DFT results

r²SCAN run on hexagonal LaPt2 (space group P6/mmm, hexagonal) finished: reflectance at 450 nm = 57 %, reflectance at 550 nm = 53 %, reflectance at 633 nm = 50 %, reflectance at 650 nm = 49 %
r²SCAN run on orthorhombic AgAu2 (space group Immm, orthorhombic) finished: plasma energy ħω_p = 8.18 eV, root-mean-square Fermi velocity = 13.4 ×10⁵ m/s, λ × ρ_0 = 10.0 ×10⁻¹⁶ Ω m², minimum plasma frequency = 7.92 eV, maximum plasma frequency = 8.45 eV, ρλ product along the best axis = 9.65 ×10⁻¹⁶ Ω m²
r2SCAN+rVV10 run on orthorhombic ZrO2(100) covered by hexagonal MgB2(0001) finished: shortest film–substrate distance = 1.50 angstrom, interface dipole Δ = 1.09 eV
r2SCAN with HSE06 band edges run on rhombohedral Y6SeO12 (space group R-3, rhombohedral), Ca(Y) center, equilibrated with the crystal's decomposition phases finished: defect formation energy ΔH_D,q (q = 0, E_F = E_V) = 1.89 eV, defect formation energy ΔH_D,q (q = -1, E_F = E_V) = 3.12 eV
r2SCAN+rVV10 run on cubic ordered AlSb0.25As0.75 (space group P-43m, cubic) finished: average on-site force constant of Al = 153 N/m, average on-site force constant of Sb = 180 N/m, average on-site force constant of As = 165 N/m
r²SCAN run on orthorhombic AgGa (space group Pnma, orthorhombic) finished: shear modulus μ = 26.3 GPa, Young modulus = 71.5 GPa, negative ratio of transverse to axial strain = 0.36, ρ = 8.45 g/cm3, inverse volume compressibility = 84.9 GPa, universal anisotropy index A^U = 1.6
TM run on BaCoS2O8 (space group C2/m) finished: highest spin magnetic moment among all atomic sites = 2.696 Bohr magnetons, median photon energy of the optical transitions = 11.38 eV
HSE06+BSE run on trigonal SrSc2HfO6 (space group P-3m1, trigonal) finished: lowest direct exciton binding energy = 0.736 eV, energy of the lowest optically active exciton = 4.141 eV, RI at 589 nm (incl. excitons) = 2.026
r2SCAN+rVV10 shifted to the HSE06 gap run on rhombohedral Cs2Rb2HgSb2 (space group R-3m, rhombohedral) finished: calculated blueshift of the absorption onset from the bandgap = 0.55 eV, lowest photon energy with direct absorption coefficient α_dir ≥ 10 μm⁻¹ = 2.31 eV, direct absorption coefficient at 589 nm = 2.8 per μm, ideal solar cell efficiency for a 0.5 μm thick absorber with direct absorption only = 17.1 %
r2SCAN and r2SCAN+rVV10 run on monoclinic BiSb3Te6 (space group Cm, monoclinic) finished: static ε_r = 122.0
r²SCAN run on tetragonal Ti5RhSb2 (space group I4/mcm, tetragonal) finished: ρ = 6.80 g/cm3, signed distance to the hull of all other phases (positive above) = 49 meV per atom, atomisation energy per atom = 4.82 eV atom⁻¹, electronic density of states at the Fermi level N(E_F) = 1.03 per eV per atom
r2SCAN with HSE06 band edges run on tetragonal Al2CS (space group P-4m2, tetragonal), S(C) center (remark: further charges may be stable; Its formation energy is below zero at every Fermi level, so either the crystal takes up this defect in bulk, or a competing phase that would limit it isn't listed) finished: E(2+/+) - E_VBM = 1.04 eV, E_CBM - E(2+/+) = 0.15 eV, E(+/0) - E_VBM = 1.15 eV, E_CBM - E(+/0) = 0.04 eV
r²SCAN run on LiCu3Ti2O6 (space group C2/m) finished: stabilization energy due to electron self-trapping = 0.11 eV, self-trapped electron level depth = 0.57 eV
r2SCAN+rVV10 with HSE06 band edges run on In7AlP8 (space group F-43m), Al vacancy (remark: further charges may be stable) finished: ZPL position for electron capture by a center of charge -2 = 0.95 eV, relaxation energy for electron capture in charge state -2 = 0.15 eV, average phonon energy ⟨ħω⟩ for electron trapping at a defect of charge -2 = 23 meV, photoluminescence peak energy for radiative recombination of a conduction-band electron with the defect in charge state -2 = 0.80 eV
r²SCAN run on GaNbO4 (space group Pnc2) finished: maximum phonon wavenumber = 854 cm⁻¹, average phonon frequency = 386 cm⁻¹, Θ_D from the first moment of the phonon DOS = 740 K, largest gap in the phonon spectrum = 0 cm⁻¹, zero-point vibrational energy (ZPVE) = 71.8 meV per atom, specific heat at constant volume at 298 K = 0.489 J/g·K
r2SCAN+DMFT at 600 K with a fixed double counting run on orthorhombic V13Rh3 (space group Amm2, orthorhombic) finished: percentage of magnetic-ion-derived states at the poorer edge of the DMFT gap E_g, reported as 0 if E_g is zero or set by a wide band = 0.00 %
HSE06 + SOC run on trigonal Ba3Mg2Cu2P4 (space group P-3m1, trigonal), electron transport finished: Seebeck coefficient S at T = 900 K and doping concentration 1e+18 cm⁻³ = -28 uV/K, Seebeck coefficient S at T = 900 K and doping concentration 1e+19 cm⁻³ = -445 uV/K, Seebeck coefficient S at T = 900 K and doping concentration 1e+20 cm⁻³ = -299 uV/K, Seebeck coefficient S at T = 900 K and doping concentration 1e+21 cm⁻³ = -137 uV/K
r2SCAN+rVV10 run on orthorhombic BaTi3SbAs3 (space group Fmmm, orthorhombic) finished: area-weighted mean surface energy from the Wulff construction = 0.70 J m-2, area fraction of the dominant facet family in the Wulff shape = 62 %, flatness of the equilibrium crystal habit = 3.15, equilibrium crystal shape (ECS) elongation = 1.01, particle sphericity from the Wulff construction = 0.73, formation energy E_f of 5 nm NPs = -0.876 eV atom⁻¹
r²SCAN run on tetragonal MnPt6Ge (space group P4/mmm, tetragonal) finished: magnitude of the Ge quadrupole coupling constant = 0.638 MHz, highest ν_NQR(Ge) = 0.106 MHz
r²SCAN run on trigonal AgZnScCl6 (space group P-31c, trigonal) finished: EFG V_zz (Sc) = 0.37 ×10²¹ V/m², Sc-site field-gradient asymmetry parameter = 0.00, magnitude of the Sc quadrupole coupling constant = 1.97 MHz, highest ν_NQR(Sc) = 0.421 MHz, EFG V_zz (Cl) = -8.51 ×10²¹ V/m², Cl-site field-gradient asymmetry parameter = 0.36
HSE run on Ti2NbRu3 (space group P4/mmm), (110) surface, 8.7 Å film (remark: doubtful: it includes the strain energy of another functional's geometry) finished: surface formation energy = 2.65 J m-2
r2SCAN with HSE06 band edges run on orthorhombic La4SiO8 (space group Pnma, orthorhombic), N(O) center, crystallographic site 4c, frac. coords. [0.34, 0.25, 0.76] finished: ZPL position for electron capture by a center of charge 0 = 3.93 eV, relaxation energy for electron capture in charge state 0 = 0.94 eV, average phonon energy ⟨ħω⟩ for electron trapping at a defect of charge 0 = 64 meV, lower-bound Huang-Rhys factor for capture of an electron by the defect with charge 0 = 14.6, classical nonradiative multiphonon (NMP) barrier for electron capture in charge state 0 = 2.39 eV, photoluminescence peak energy for radiative recombination of a conduction-band electron with the defect in charge state 0 = 2.99 eV
GGA-PBEsol run on tetragonal SrAgCu (space group I-4m2, tetragonal), (100)-oriented surface, 6.4 Å slab finished: surface formation energy = 0.85 J m-2
MACE-MPA-0 (machine-learned potential) run on hexagonal hafnium disilicide (space group P6222, hexagonal) finished: lowest zone-center optical phonon frequency (negative if imaginary) = 95.92 cm⁻¹